Computed values

[HSE] SnZrScC (space group #187), (11-20) face, slab thickness = 8.3 Å: E_vac − E_F = 3.35 eV
[r2SCAN+U] V2CoO6 (space group #15): Curie temp. = 3.1 K, T_ord (mean field) = 5.5 K, T_CW = 5.5 K, bandwidth of the spin-wave dispersion = 2.1 meV, stiffness constant D in the magnon dispersion E = Dq² = 2.3 meV Å², exchange constant A = 0.02 pJ/m
[r2SCAN with HSE06 band edges] PtZnLa2O6 (space group #14), substitutional magnesium impurity at the lanthanum site (Mg_La) (remark: further charges may be stable): ε(0/-) − E_v = 0.42 eV, E_c − ε(0/-) = 2.92 eV
[DD-RSH-CAM] high-temperature WLa2O6, hydrogen interstitial defect (H_i): ε(+/0) − E_v = 4.29 eV, E_c − ε(+/0) = 1.32 eV, ε(0/-) − E_v = 4.78 eV, E_c − ε(0/-) = 0.84 eV
[r²SCAN] Rb2Ta3S6 (space group Cmc21): bulk resistivity times mean free path along the axis where the product is largest = 563 ×10⁻¹⁶ Ω m²
[r²SCAN] RhMnSi (space group #62), (100) face: E_vac − E_F = 3.92 eV
[HSE] ZnThN2 (space group Pmmn): mass density = 8.725 g/cm^3, ⟨d_NN⟩ = 2.230 angstrom, unit-cell edge length a = 3.679 angstrom, length of lattice vector b = 4.196 angstrom, unit-cell edge length c = 8.023 angstrom, Zn–neighbour distance averaged over the 4 closest atoms = 2.186 angstrom
[r2SCAN+U] MgCoFe2Ti3P6O24 (space group #1): m_e* at 13° from [111] = 34 m0
[r2SCAN with HSE06 band edges] alpha-V2Zn2O7, substitutional fluorine impurity at the oxygen site (F_O), site (0.22, 0.42, 0.11), multiplicity 8, Wyckoff letter f: ε(+/0) − E_v = 2.66 eV, E_c − ε(+/0) = 1.38 eV
[r²SCAN] Ga2Ni8B (space group #71): mean Ni Bader volume = 11.0 Å³, mean Ga Bader volume = 11.1 Å³, mean B Bader volume = 7.3 Å³
[r²SCAN] RuCuSe4 (space group #14): mass density = 7.18 g/cm^3, ΔE vs. competing phases = 10 meV/atom, E_coh per atom = 3.71 eV per atom, N(E_F) = 0.48 per eV per atom
[r2SCAN+rVV10] NbSeS (space group P63mc): E_hull = 10 meV/atom, E_coh per atom = 5.30 eV per atom, mass density = 5.41 g/cm^3
[r2SCAN with HSE06 band edges] CdGeN2 (space group #122), germanium on the cadmium site (Ge_Cd), in equilibrium with the host's decomposition products (remark: further charges may be stable): E_f(q = +2, E_F = E_VBM) = -2.33 eV, E_f(q = +1, E_F = E_VBM) = -0.38 eV, E_f(q = 0, E_F = E_VBM) = 1.63 eV
[r2SCAN+rVV10 and r2SCAN] cristobalite-like GeSe2 (space group I-42d): electron polaron coupling constant α = 0.902, electron-polaron binding energy E_b = 20 meV, conduction-band polaron mass = 0.82 m0, hole Fröhlich parameter α_h = 0.785, binding energy of the hole polaron = 18 meV, hole-polaron mass m_pol = 0.55 m0
[HSE] cubic GaN, substitutional oxygen impurity at the nitrogen site (O_N) (remark: further charges may be stable): ε(+/0) − E_v = 2.98 eV, E_c − ε(+/0) = 0.03 eV [measured: GaN (P63mc): defect level below the conduction band 32.6 meV (for O, donor, tentative impurity identification, optical measurements), defect level below the conduction band 0.03 eV (for O, donor, N site)]
[r²SCAN] ReRbF6 (space group #166): effective mass of electrons in the (001) plane = 8.6 m0, electron effective mass along c = 10 m0
[r²SCAN] Mn3Rh13 (space group Amm2): Mn 3d orbital occupancy per atom = 5.5, mean energy of the filled manganese 3d states measured from the Fermi level = -3.08 eV, Rh 4d orbital occupancy per atom = 8.2, mean energy of the filled rhodium 4d states measured from the Fermi level = -3.01 eV
[HSEsol] Li2Ti3Pd2AuIn3 (space group Imm2): calculated smallest direct band-gap energy E_g,dir = 0.79 eV, calculated band gap including spin-orbit coupling = 0.80 eV, mass density = 8.29 g/cm^3, ΔE vs. competing phases = 26 meV/atom
[r²SCAN] Ca2Pt4Ga3Sb (space group P-4m2): ε″ (interband, 3 eV) = 6.9, ε″ (interband, 5 eV) = 6.8
[DD-RSH-CAM] ZnS (space group #156), substitutional scandium impurity at the zinc site (Sc_Zn) (site 1 of 8), 1 in every 24 substituted: calculated HOMO-LUMO energy gap ΔE_HL = 0.000 eV, cell spin magnetic moment = 1 μB, maximum site-projected spin moment = 0.298 μB
[r²SCAN] In3Pd2NiY3 (space group #189): ΔE_f = -0.80 eV per atom
[r²SCAN] GaPt3Ti (space group #15): mean Ti Bader volume = 8.9 Å³, mean Pt Bader volume = 18.3 Å³, mean Ga Bader volume = 11.3 Å³
[r2SCAN with HSE06 band edges] BaWO4 (space group P21/c), Pm on Ba's site, site 4e at 0.5 0.56 0.85 (remark: further charges may be stable; 4f levels left out): ε(+/0) − E_v = 4.09 eV, E_c − ε(+/0) = 1.04 eV
[GGA-PBEsol] Pt5Au (space group P4/mmm), at 15 GPa (remark: without LO-TO splitting): ω_max(Γ) = 215 cm⁻¹